Computed values

Crystal; Space group; System; Functional; Remark; Energy of formation [eV]
MnRuIrGa; R3m; neutral Ir-on-Ga antisite, 32-atom cell, from the pure elements; SevenNet-0 (machine-learned potential); doubtful; 1.66
Li2HfTeO6; R3; neutral O vacancy (4-fold site), 70-atom cell, from the pure elements; GGA-PBEsol; -; 2.86